Calculated properties

Crystal; Space group; Case; Theory; Mean outward displacement of first-shell atoms from the defect site [angstrom]; max. displacement of host atoms [angstrom]
Cd7Se5Te2; I-4m2; neutral vacant selenium site (site 3 of 3), 28-atom cell; DFT-r2SCAN; -0.012; 0.837